Computed values

Task: estimate the DFT-r2SCAN result for Pd3SbP (P21/c).
Answer: (ρλ)_max (worst transport axis) 35.9 ×10⁻¹⁶ Ω m²

Q: What does DFT-r2SCAN give for La₂SnGe (P2₁/m)?
A: The (ρλ)_max (worst transport axis) is 93.1 ×10⁻¹⁶ Ω m².

Q: What does DFT-r2SCAN give for Zr₂Pd₉In (P4/mmm)?
A: The (ρλ)_max (worst transport axis) is 37.5 ×10⁻¹⁶ Ω m².

Q: What does DFT-r2SCAN give for Y₄Ni₂InSi₄ (C2/m)?
A: The (ρλ)_max (worst transport axis) is 49.1 ×10⁻¹⁶ Ω m².

Q: What does DFT-r2SCAN give for La₅Ni₂Pd₅ (C2/m)?
A: The (ρλ)_max (worst transport axis) is 26.1 ×10⁻¹⁶ Ω m².

Q: What does DFT-r2SCAN give for Ti₃NbRh₂ (P4/mmm)?
A: The (ρλ)_max (worst transport axis) is 30.7 ×10⁻¹⁶ Ω m².

Task: estimate the DFT-r2SCAN result for CrMn₄Co₃ (P4/mmm).
Answer: (ρλ)_max (worst transport axis) 27.1 ×10⁻¹⁶ Ω m² and charge-current spin polarization Pj 66 %

Task: estimate the r2SCAN+rVV10 result for In2GaSnSe6 (C2/c).
Answer: (ρλ)_max (worst transport axis) 295 ×10⁻¹⁶ Ω m²

Q: What does DFT-r2SCAN give for Au₃BiSb (P-1)?
A: The (ρλ)_max (worst transport axis) is 16.9 ×10⁻¹⁶ Ω m².

Task: estimate the DFT-r2SCAN result for Sr₂Ge₃Si (Fmmm).
Answer: (ρλ)_max (worst transport axis) 40.0 ×10⁻¹⁶ Ω m²

Task: estimate the DFT-r2SCAN result for BaRhGa3 (Imma).
Answer: (ρλ)_max (worst transport axis) 43.8 ×10⁻¹⁶ Ω m²

Task: estimate the DFT-r2SCAN result for Ag₅Al₆ (C2/m).
Answer: (ρλ)_max (worst transport axis) 16.2 ×10⁻¹⁶ Ω m²

Q: What does DFT-r2SCAN give for YCoAl2 (Cmcm)?
A: The (ρλ)_max (worst transport axis) is 19.4 ×10⁻¹⁶ Ω m².

Task: estimate the DFT-r2SCAN result for Sc₃Pt₂Ga₉ (Immm).
Answer: (ρλ)_max (worst transport axis) 39.4 ×10⁻¹⁶ Ω m²

Q: What does DFT-r2SCAN give for ScMn₁₀Si₂ (Cmcm)?
A: The (ρλ)_max (worst transport axis) is 52.7 ×10⁻¹⁶ Ω m² and the charge-current spin polarization Pj is 8 %.

Q: What does DFT-r2SCAN give for K₃DyOs₂O₉ (P-3m1)?
A: The (ρλ)_max (worst transport axis) is 162 ×10⁻¹⁶ Ω m².